DFT results

Q: What does r2SCAN meta-GGA give for ordered Cs0.5Rb1.5AuBi (No. 6) (remark: doubtful)?
A: The directionally averaged hole effective mass (harmonic mean) is 1.522 m0.

Task: estimate the GLLB-SC result for Hf2SnS4Se2 (P3m1) (at 2 GPa).
Answer: directionally averaged hole effective mass (harmonic mean) 0.368 m0

Task: estimate the DFT (PBEsol) result for Al6AsP5 (No. 8) ([001] axis strained by +2%, remaining dimensions unchanged).
Answer: directionally averaged hole effective mass (harmonic mean) 0.327 m0, E_strain 3.765 meV per atom and uniaxial stress (tension positive) 2.946 GPa

Task: estimate the rVV10 result for 1T-PtS2 (No. 164) (under biaxial strain of +2% in the (10-10) plane) (remark: doubtful).
Answer: directionally averaged hole effective mass (harmonic mean) 0.398 m0

Task: estimate the WC result for HgSbOSe (C2).
Answer: directionally averaged hole effective mass (harmonic mean) 0.621 m0

Task: estimate the PBEsol+U result for SrMg2Hf2O7 (I4/mmm).
Answer: directionally averaged hole effective mass (harmonic mean) 1.589 m0

Q: What does r2SCAN meta-GGA give for Cd5Se4Te2Zn (No. 156)?
A: The directionally averaged hole effective mass (harmonic mean) is 0.278 m0.

Task: estimate the DFT (PBEsol) result for Bi2S2Se (No. 71) (remark: doubtful).
Answer: directionally averaged hole effective mass (harmonic mean) 0.221 m0

Task: estimate the r2SCAN meta-GGA result for HfSeH2 (I4mm).
Answer: directionally averaged hole effective mass (harmonic mean) 0.283 m0

Experimentally, unstrained CdSe (P63mc) has a hole mass of 0.6 m_e (density-of-states).
Task: estimate the TPSS result for wurtzite CdSe (applied [11-20]–[0001] shear of +4.5%).
Answer: directionally averaged hole effective mass (harmonic mean) 0.232 m0, E_strain 2.333 meV per atom and τ 0.556 GPa

Q: What does r²SCAN+D3(BJ) give for CH6N4O4 (No. 14) (at a pressure of 4 GPa) (remark: doubtful)?
A: The directionally averaged hole effective mass (harmonic mean) is 2.030 m0.

Task: estimate the DFT (PBEsol) result for Cu2HfMgTe4 (No. 121).
Answer: directionally averaged hole effective mass (harmonic mean) 0.851 m0, Voigt–Reuss–Hill shear modulus 11.10 GPa, Hill-averaged Young's modulus 31.08 GPa, C11 61.84 GPa and C12 46.51 GPa

Q: What does DFT (PBEsol) give for CdPbS2 (No. 156) (at a pressure of 0.5 GPa) (remark: doubtful)?
A: The directionally averaged hole effective mass (harmonic mean) is 0.722 m0.

Task: estimate the DFT (PBEsol) result for ordered Al0.75Ga0.25P0.75Sb0.25 (No. 38).
Answer: directionally averaged hole effective mass (harmonic mean) 0.196 m0, Voigt–Reuss–Hill shear modulus 41.31 GPa, Hill-averaged Young's modulus 104.8 GPa, Γ-point frequency of the computational cell's topmost phonon branch 412.1 1/cm, polycrystalline Poisson's ratio ν (Hill average) 0.269 and empirically estimated Vickers hardness 6.237 GPa

Q: What does TASK give for Li4S4Ti (No. 121)?
A: The directionally averaged hole effective mass (harmonic mean) is 1.826 m0.

Q: What does TASK give for CoH6KZn (No. 149) (at a pressure of 10 GPa)?
A: The directionally averaged hole effective mass (harmonic mean) is 1.407 m0.

Task: estimate the HLE17 result for Ga2GeMgO6 (No. 146).
Answer: directionally averaged hole effective mass (harmonic mean) 2.103 m0

Q: What does r2SCAN meta-GGA give for B2CaO4 (No. 66) (remark: doubtful)?
A: The directionally averaged hole effective mass (harmonic mean) is 1.374 m0.

Task: estimate the TASK result for 1T-HfS2 (No. 164) ([0001] axis strained by +2%, remaining dimensions unchanged).
Answer: directionally averaged hole effective mass (harmonic mean) 0.418 m0

Task: estimate the r2SCAN meta-GGA result for LiGaMn2O6 (R3) (spins ferromagnetic).
Answer: directionally averaged hole effective mass (harmonic mean) 2.903 m0 and highest spin moment of any atom 2.882 μ_B

Q: What does DFT-LDA give for Mg2Pb3S4Se (No. 44)?
A: The directionally averaged hole effective mass (harmonic mean) is 1.552 m0.

Task: estimate the r²SCAN+D3(BJ) result for C8H8OSe2 (No. 2) (at a pressure of 1 GPa).
Answer: directionally averaged hole effective mass (harmonic mean) 2.122 m0

Task: estimate the r2SCAN meta-GGA result for HInRbSb (No. 156).
Answer: directionally averaged hole effective mass (harmonic mean) 0.154 m0

Task: estimate the r2SCAN meta-GGA result for ordered GaSi0.25Ge0.75P (No. 8).
Answer: directionally averaged hole effective mass (harmonic mean) 0.197 m0